DFT results

1. Hg3SiO2F6 (space group P-3m1): r²SCAN+rVV10 nearest neighbours (Si–F) 1.70 Å, nearest neighbours (Hg–O) 2.05 Å
2. triclinic potassium tin vanadium chloride (KSn2VCl8) (space group No. 2), tin-119 Mössbauer spectra: r²SCAN+rVV10 isomer shift against CaSnO3 or SnO2 (Sn) 3.96 mm/s, quadrupole splitting (Sn) 0.76 mm/s, field gradient Vzz (Sn) -8.94 ×10²¹ V/m², field gradient's asymmetry (Sn) 0.38
3. orthorhombic Mg-Ir-Sn compound MgIr2Sn2 (space group No. 59): LDA density of states within about 0.4 eV of the Fermi level 0.414 states/eV per atom
4. interface of β-Ga2O3 with β-AlIn0.5Ga0.5O3 (substrate: β-AlIn0.5Ga0.5O3(−201)): a dielectric-dependent hybrid + SOC (remark: this method failed a lab check: barrier for holes) hole barrier from the first layer into the second -0.136 eV
5. Pm-3m SrHg(100) on Pmn21 Cu2MgSiSe4(010): r²SCAN+rVV10 with HSE06 band edges (remark: this method failed a lab check: a barrier's change between two metals on one substrate) electron barrier 0.68 eV, hole barrier 1.44 eV
6. orthorhombic Ba1 O7 P2 Sr1 (space group No. 62): r²SCAN + SOC r2SCAN gap with the coupling 5.89 eV
7. ZrF4 (space group P42/m), at 300 K: r2SCAN frequency below which heat is carried (50%) 73 cm-1, frequency below which heat is carried (90%) 147 cm-1
8. tetragonal Pd-Au-Zn compound PdAu4Zn3 (space group No. 139): r2SCAN shear modulus 32.3 GPa, Young's modulus 90.3 GPa, Poisson ratio 0.40, density 14.4 g/cm³, hydrostatic bulk modulus 145 GPa, universal anisotropy index 1.2
9. orthorhombic platinum vanadium sulfide (Pt3V2S8) (space group No. 55): r2SCAN r2SCAN gap without the coupling 0.31 eV
10. tetragonal lithium zirconium antimonide (LiZrSb) (space group No. 129), (001)-oriented surface: r2SCAN work function 3.29 eV
11. trigonal strontium silver sulfide (SrAg2S2) (space group No. 164): LDA (remark: doubtful: it includes the strain energy of another functional's geometry) formation energy -0.96 eV/atom
12. rutile SnO2 (space group P42/mnm), Ga on Sn's site: r2SCAN transition level above valence band (0/-1) 0.15 eV
13. tetragonal sodium uranium fluoride (Na2UF8) (space group No. 139), fluorine vacancy defect (Vac_F): HSE06 transition level above valence band (+1/0) 2.86 eV, transition level below conduction band (+1/0) 1.81 eV
14. YCoSi (space group Pnma): r2SCAN states at the Fermi level per eV per atom of its element (Y 4d) 0.62, states at the Fermi level per eV per atom of its element (Co 3d) 0.88, states at the Fermi level per eV per atom of its element (Si 3p) 0.41
15. monoclinic strontium platinum iridium oxide (Sr2PtIrO6) (space group No. 12), Sr 3d5/2 core level: HSE06 binding energy from the valence band top 130.29 eV
16. zinc blende Si0.5Ge0.5 (space group No. 216), phosphorus–carbon defect pair (P_Ge–C_Si), ordered alloy structure: HSE06 (remark: C_Si–P_Ge(-1) can rearrange into a lower defect; C_Si(0) can rearrange into a lower defect) binding energy (positive if they attract) (Fermi level at the conduction band's bottom) 0.16 eV
17. hexagonal scandium nickel arsenide (ScNiAs) (space group No. 186): r2SCAN sunlight absorbed by an opaque piece 53 %, daylight through a 10 nm film 19 %, width of hyperbolic range 0.00 eV, mean interband ε2 from 800 to 2500 nm 12
18. Pd2ZnAl8 (space group C2/m): r2SCAN states at the Fermi level 0.21 per eV per atom
19. Hf2Mn3Ru (space group P63/mmc): r2SCAN sizes of spin moments (with spin-orbit coupling, Mn) 2.89 μB
20. monoclinic copper magnesium sulfide (Cu2MgS3) (space group No. 9): r2SCAN least plasma energy over polarisations 2.37 eV, ratio of the second-greatest to the greatest of the three principal plasma energies 0.92, share of sunlight that a flat surface absorbs 49 %, transmittance of daylight through a film 200 nm thick 5 %, plasmonic quality −ε1/ε2 at 555 nm 0.00, reflectance at 555 nm 19 %
21. trigonal Na1 O6 Te1 V1 (space group No. 163): r2SCAN mean electron effective mass 1.20 m_e
22. hexagonal hafnium iridium silicide (HfIr6Si4) (space group No. 187): r2SCAN permittivity at 633 nm (ε1) 12, permittivity at 633 nm (ε2) 22
23. tetragonal sodium copper carbide (NaCuC2) (space group No. 123): r²SCAN+SOC computed band gap 1.05 eV
24. Heusler Ru2TaAl (space group Fm-3m): r2SCAN states at the Fermi level 0.010 per eV per atom